Computed values

With r2SCAN+rVV10 with HSE06 band edges, we obtain for a F-for-O substitution (FO) in AsO₂ (space group Pnma) (4c site (0.41, 0.25, 0.44), most favorable growth conditions for this defect) (remark: further charges may be stable) a formation energy with Fermi level in mid gap of 0.91 eV. Calculations on MgIr₃B (space group P-62m) with r²SCAN yield a unscreened plasma energy of free electrons of 3.97 eV, a least unscreened plasma energy over polarisations of 2.11 eV, a lowest plasmon of 16.91 eV, a sunlight absorbed by an opaque piece of 38 %, a daylight through a 10 nm film of 17 % and a width of hyperbolic range of 0.00 eV. Calculations on BaLu₂CuO₅ (space group Pnma) with r2SCAN+U yield an energy above hull of 0.0 meV/atom and a density of 8.86 g/cm³. Calculations on Fe₃Co₄Al (space group P4/mbm) with r²SCAN yield a bulk modulus of 204 GPa. Calculations on YInNb2O8 (space group P2) with DFT-LDA (remark: doubtful: it includes the strain energy of another functional's geometry) yield a formation energy of -3.1 eV per atom. With r2SCAN+rVV10, we obtain for a-Ge₃₅As₃₀Se₃₅ (remark: a learned potential made the glass; its conductivities tend to be high) a Cahill-Pohl minimum thermal conductivity at 300 K of 0.37 W/(m K), a Cahill-Pohl minimum thermal conductivity at high temperature of 0.38 W/(m K), a longitudinal speed of sound of 2.86 km/s and a transverse speed of sound of 1.60 km/s. With MACE-MPA-0 (machine-learned potential), we obtain for Co₆PdNi (space group Pmm2) a lowest optical phonon at the zone centre (negative if imaginary) of 95.45 cm⁻¹. With r²SCAN, we obtain for TmAu₂ (space group I4/mmm) an electrons per atom (filled shells, Tm 5d) of 2.3, a band centre from the Fermi level (filled shells, Tm 5d) of -3.17 eV, an electrons per atom (filled shells, Au 5d) of 9.6 and a band centre from the Fermi level (filled shells, Au 5d) of -4.95 eV. With r2SCAN+U, we obtain for TlSrCrF6 (space group Imma) an electron density of states mass of 3.0 m_e, an effective density of conduction states at 300 K of 1.3e+20 per cm³, a distance to the next conduction band of its spin of 0.85 eV, a distance to the conduction bottom of the other spin of 1.29 eV, a hole mass of 4.3 m_e and a hole density of states mass of 2.4 m_e. With HSE, we obtain for ZrNb(PO₄)₃ (space group R3c) a calculated band gap of 4.7 eV. Calculations on AuCu3-type TmIn₃(100) on body-centered tetragonal In(001), fit 2 with r2SCAN+rVV10 yield a work of separation of 1.78 J/m², a shortest distance across of 3.29 Å and a contact potential of -0.420 eV. Calculations on Bi₂CoGaO₆ (space group Cm) with r2SCAN+U yield an electron density of states mass of 1.2 m_e, an effective density of conduction states at 300 K of 3.3e+19 per cm³, a distance to the next conduction band of its spin of 0.11 eV, a hole mass of 1.2 m_e, a hole density of states mass of 1.4 m_e and an effective density of valence states at 300 K of 4.2e+19 per cm³. With r²SCAN, we obtain for BaIr₂Ge₂ (space group I4/mmm) an electrons per atom (filled shells, Ge 4p) of 3.0 and a band centre from the Fermi level (filled shells, Ge 4p) of -3.71 eV. Calculations on Pnma TiSi(001) on F-43m ThNiSn(110) with r2SCAN+rVV10 with HSE06 band edges (remark: this method failed a lab check: a barrier's change between two metals on one substrate) yield an electron barrier of -0.0225 eV and a hole barrier of 0.255 eV. Calculations on K₂MnSnCl₆ (space group P-1) with r2SCAN+U+rVV10 yield a hole mass (at 12° from [110]) of 0.87 m_e, a hole mass (at 18° from a) of 1.7 m_e and a hole mass (at 2° from the normal to the ab plane) of 4.9 m_e. With r2SCAN with HSE06 band edges, we obtain for a Mg-for-Sc substitution (MgSc) in Ba₃Sc₄O₉ (space group R-3m) (direct coordinates 0 0 0.28, Wyckoff symbol 6c) a zero phonon line (electron capture at charge 0) of 4.18 eV, a relaxation energy (electron capture at charge 0) of 1.33 eV, a mean phonon energy (electron capture at charge 0) of 55 meV, a lower bound on the Huang Rhys factor (electron capture at charge 0) of 24.4, a classical barrier to nonradiative capture (electron capture at charge 0) of 1.52 eV and an emission peak if radiative (electron capture at charge 0) of 2.85 eV.